DFT results

Nb3S4 (niobium sulfide) in P-3m1; r²SCAN+D3(BJ)-ATM+SOC; unit cell volume (Z = 1): 119.8 Å³; volume per atom: 17.12 Å³
Pb3SbCl3 in P2_1/m; r²SCAN+rVV10; cell volume V: 452.6 Å³; number of formula units Z: 2
MgCd2Sc6Zn3 in Cmmm; DFT-r2SCAN; volume of the conventional unit cell: 487.0 Å³; number of formula units Z: 2
ordered SnSe0.5Te0.5 in R-3m; DFT-PBE; unit cell volume (hexagonal axes): 363.3 Å³; number of atoms in the cell: 12
TaNbTe2 in P-62m; MACE-MPA-0 (machine-learned potential) (remark: doubtful: it relaxed to a cell whose proportions differ from the given one's by over 8%); unit cell volume: 248.7 Å³; number of formula units Z: 3; volume per atom: 20.72 Å³
Sr3OsO6 (strontium osmium oxide) in P-1; DFT-r2SCAN; volume of the unit cell: 147.3 Å³; number of atoms in the cell: 10; volume per atom: 14.73 Å³
K2PbHfTe4 (potassium lead hafnium telluride) in P2/m; DFT-HSE06; conventional cell volume: 283.0 Å³; number of formula units Z: 1
C11H8Cl2N2O2 in P-1; r²SCAN+rVV10; unit cell volume (Z = 2): 541.5 Å³
YInF6 (yttrium indium fluoride) in Amm2; r²SCAN+rVV10; volume of the conventional unit cell (16 atoms): 179.8 Å³
Ca5TiMn4O15 (calcium titanium manganese oxide) in Pmm2; PBE+U; unit-cell volume (Z = 1): 282.5 Å³
Rb2Cd2H4ClF in I4/mmm; DFT (LDA); unit cell volume: 335.3 Å³; number of formula units Z: 2
MgCd3Te4 (magnesium cadmium telluride) in R3m; DFT-PBEsol; cell volume V (hexagonal axes): 815.0 Å³; number of formula units Z: 3; volume per atom: 33.96 Å³
Ca3N2 (tricalcium dinitride) in I4/mmm; DFT-r2SCAN; volume of the conventional unit cell (10 atoms): 188.5 Å³
fcc palladium; PET-OMat-S (machine-learned potential); unit cell volume (4 atoms): 61.31 Å³
Cu3HfSe3S in R3m; r²SCAN+SOC; unit-cell volume (hexagonal axes): 541.3 Å³; number of formula units Z: 3
Pb2AlBr7 (lead aluminum bromide) in P1; DFT-r2SCAN; unit-cell volume (Z = 1): 373.6 Å³; volume per atom: 37.36 Å³